{"formula": "monoclinic InBr3 (indium(III) bromide)", "sg": "C2/m, no. 12", "xc": "r2SCAN+rVV10", "valence-band density-of-states effective mass [m0]": 2.5, "effective DOS N_v (T = 300 K) [cm⁻³]": 1e+20, "energy separation ΔE to the next valence band [eV]": 0.04}
{"formula": "monoclinic C6H8I4N4Pb", "sg": "C2/c, no. 15", "xc": "r2SCAN+rVV10", "valence-band density-of-states effective mass [m0]": 0.99, "effective DOS N_v (T = 300 K) [cm⁻³]": 2.5e+19, "energy separation ΔE to the next valence band [eV]": 0.00}
{"formula": "monoclinic ordered VBr0.5Cl1.5", "sg": "C2/m, no. 12", "xc": "r2SCAN+U+rVV10", "valence-band density-of-states effective mass [m0]": 8.2, "effective DOS N_v (T = 300 K) [cm⁻³]": 5.9e+20, "energy separation to the next valence band of the same spin [eV]": 0.02}
{"formula": "orthorhombic cesium thallium oxide Cs3TlO2", "sg": "Pmmn, no. 59", "xc": "r2SCAN+rVV10", "valence-band density-of-states effective mass [m0]": 6.0, "effective DOS N_v (T = 300 K) [cm⁻³]": 3.7e+20, "energy separation ΔE to the next valence band [eV]": 0.00}